DFT results

tetragonal InPd₆Fe (P4/mmm, no. 123) was studied in r²SCAN, where its volume of the unit cell equals 121.6 Å³ and its number of atoms in the cell equals 8. Within r2SCAN+rVV10, Ge2TeI2 (R-3m) is found to have a volume of the unit cell (hexagonal axes, Z = 3) of 475.9 Å³. CuGePAs (R3m) was studied in GGA-PBEsol, where its volume of the unit cell (hexagonal axes) equals 235.3 Å³ and its number of formula units Z equals 3. NiAg2CuIn2 (P3m1) was studied in r²SCAN, where its volume of the unit cell equals 98.95 Å³ and its number of atoms in the cell equals 6. Fe2HfF8 (I-42m) was studied in GGA-PBEsol, where its volume of the unit cell (22 atoms) equals 255.9 Å³. Within GGA-PBEsol, N2H8AtCl (F-43m) is found to have a volume of the unit cell (48 atoms) of 562.6 Å³. Within GGA-PBEsol, cubic HgKF₃ (Pm-3m, no. 221) is found to have a volume of the unit cell of 92.06 Å³ and a number of formula units Z of 1. Within r²SCAN, ThMo6Se2S6 (P-1) is found to have a volume of the unit cell (Z = 1) of 284.8 Å³. triclinic C₆H₁₆B₂Cl₄N₂ (P-1, no. 2) was studied in HSE06+D3, where its volume of the unit cell (30 atoms) equals 298.4 Å³. Within r²SCAN, Co3O4 (Imma) is found to have a volume of the unit cell (Z = 8) of 521.9 Å³ and a volume per atom of 9.320 Å³. Cs3NiGeO5 (P-1) was studied in r2SCAN+U, where its volume of the unit cell equals 449.8 Å³ and its number of atoms in the cell equals 20. Within PET-OMat-S (machine-learned potential), TaWB4 (P-6m2) is found to have a volume of the unit cell of 114.3 Å³ and a number of atoms in the cell of 12. anti-K2NiF4-type Ca₄As₂O was studied in r²SCAN, where its volume of the unit cell (Z = 2) equals 315.8 Å³ and its volume per atom equals 22.56 Å³. Within GGA-PBE, rhombohedral Pb₂SSe (R-3m, no. 166) is found to have a volume of the unit cell (hexagonal axes) of 341.1 Å³ and a number of formula units Z of 3. Within SevenNet-l3i5 (machine-learned potential), monoclinic AgYS₂ (P2/m, no. 10) is found to have a volume of the unit cell of 187.9 Å³ and a number of formula units Z of 2. Within optPBE-vdW, rhombohedral Ta₄B₃P (R-3m, no. 166) is found to have a volume of the unit cell (hexagonal axes) of 320.6 Å³ and a number of atoms in the cell of 24. Within r²SCAN, cubic SnNi₄Ag (F-43m, no. 216) is found to have a volume of the unit cell of 314.8 Å³, a number of formula units Z of 4 and a volume per atom of 13.12 Å³. Within WC, AlN (Fm-3m) is found to have a volume of the unit cell (8 atoms) of 66.69 Å³. orthorhombic NiPb₂N₂ (Fmmm, no. 69) was studied in SevenNet-l3i5 (machine-learned potential), where its volume of the unit cell (20 atoms) equals 367.9 Å³. tetragonal lanthanum(III) tungstate (P-42₁m, no. 113) was studied in r2SCAN0, where its volume of the unit cell (34 atoms) equals 644.6 Å³. Within GGA-PBE, PtCo3GeSi3 (R3) is found to have a volume of the unit cell (hexagonal axes, 24 atoms) of 292.8 Å³. Within optB88-vdW, Na2Ti2Sb2O (I4/mmm) is found to have a volume of the unit cell (Z = 2) of 284.6 Å³. monoclinic Ta₃Hf₂Si₄ (P2₁/c, no. 14) was studied in GGA-PBEsol, where its volume of the unit cell (18 atoms) equals 288.7 Å³. Within GGA-PBEsol, tetragonal GaAlFe₂La₄C₂ (I4/mmm, no. 139) is found to have a volume of the unit cell of 409.6 Å³, a number of formula units Z of 2 and a volume per atom of 20.48 Å³.